DFT results

At the r2SCAN with HSE06 band edges level, the Sr(Ag) defect in ordered AgIn₀.₅Al₀.₅O₂ (space group #164) (assuming phase equilibrium with the bulk decomposition products) shows a defect formation energy at mid-gap of 2.20 eV.